Computed values

Crystal & Space group & Case & Functional & Remark & Result \\
\hline
tetragonal Ag1 In1 Pt2 & P4/mmm, #123 & - & GGA-PBEsol & - & lowest optical-branch frequency at the BZ center (negative for an imaginary mode) 94.06 cm-1 \\
rhombohedral Ba1 In1 Li1 Pd1 & R3m, #160 & - & PET-MAD-S 1.6 (machine-learned potential) & - & second-order elastic constant C$_{44}$ 8.46 GPa; Poisson's ratio ν$_{H}$ in the Hill approximation 0.347; longitudinal wave velocity of the polycrystalline aggregate 3.076 km/s; S-wave velocity of the polycrystalline material 1.489 km/s; Debye temperature derived from elastic moduli 165.5 K \\
tetragonal Ag2 P2 Si1 & I$\bar{4}$2d, #122 & hole carriers & HSE06 with spin–orbit coupling & - & S (300 K, doping 1e+18 cm⁻³) 331 μV/K; S (300 K, doping 1e+19 cm⁻³) 151 μV/K; S (300 K, doping 1e+20 cm⁻³) 45 μV/K \\
orthorhombic Mn2 O6 Sr1 Y1 & Pmn2$_{1}$, #31 & - & r2SCAN+U & - & minimum Mn–O interatomic distance 1.93 Å; minimum Y–O interatomic distance 2.30 Å; minimum Sr–O interatomic distance 2.44 Å \\
W3MoSe6S2 & P3m1 & holes & r2SCAN with spin–orbit coupling & The undoped crystal's own electrons and holes change the coefficient by 10 μV/K or more up to 10¹⁸ per cm³ at 600 K and up to 10¹⁹ at 900 K, and the second set's often at heavier doping and lower temperature too. Those values, of which some even have their sign reversed, hang on the gap, and on giving electrons and holes the same relaxation time. r2SCAN usually makes a gap too narrow. HSE06 gives these bands a gap of 0.78 eV & S (600 K, doping 1e+18 cm⁻³) 445 μV/K; S (600 K, doping 1e+19 cm⁻³) 398 μV/K; S (600 K, doping 1e+20 cm⁻³) 206 μV/K; S (600 K, doping 1e+21 cm⁻³) 64 μV/K \\
amorphous In64Hf19Si17 oxide & - & - & r2SCAN+rVV10 & a learned potential made the glass & phonon heat capacity C$_{v}$(100 K) in the harmonic approximation 0.161 kJ/(kg K); phonon heat capacity C$_{v}$(150 K) in the harmonic approximation 0.232 kJ/(kg K); phonon heat capacity C$_{v}$(200 K) in the harmonic approximation 0.287 kJ/(kg K); phonon heat capacity C$_{v}$(250 K) in the harmonic approximation 0.329 kJ/(kg K); phonon heat capacity C$_{v}$(300 K) in the harmonic approximation 0.360 kJ/(kg K); phonon heat capacity C$_{v}$(400 K) in the harmonic approximation 0.401 kJ/(kg K) \\
rhombohedral O16 Sr2 Zr7 & R$\bar{3}$, #148 & at 600 K & r²SCAN & - & upper cut-off frequency enclosing 50% of the integrated spectral thermal conductivity κ(ω) 76 cm-1; upper cut-off frequency enclosing 90% of the integrated spectral thermal conductivity κ(ω) 167 cm-1 \\
monoclinic Mg2 Pd5 & C2/c, #15 & - & r²SCAN & - & avg. Bader charge (Mg) 1.59 e; avg. Bader charge (Pd) -0.64 e \\
CrTa2F12 & P-1 & - & r2SCAN with spin–orbit coupling & - & MAE density 0.46 MJ/m³; E$_{MAE}$ 0.58 meV per magnetic atom; magnetic anisotropy field H$_{K}$ 5.0 T; magnetic hardness parameter 3.31; upper limit of the energy product 10 kJ/m³; spin magnetisation 0.23 T \\
orthorhombic Ag1 Sn1 & Cmcm, #63 & - & r²SCAN & - & silver 4d density of states at the Fermi energy per eV per silver atom 0.056; tin 5s density of states at the Fermi energy per eV per tin atom 0.091; tin 5p density of states at the Fermi energy per eV per tin atom 0.47 \\
Fm-3m KF(100) on Pca21 HfO2(100) & - & - & r2SCAN+rVV10 & - & work of separation 0.882 J m-2; shortest interatomic distance across the interface 2.18 Å; interface dipole -2.97 eV \\
monoclinic Cu1 Mg2 O8 V2 & P2$_{1}$/c, #14 & - & r2SCAN+U+rVV10 & the magnetic order is undecided & maximum local magnetic moment 0.71 μ_B; spontaneous magnetization 0.08 T; energy gain of the FM state over the most stable alternative spin configuration 0.0 meV per magnetic atom \\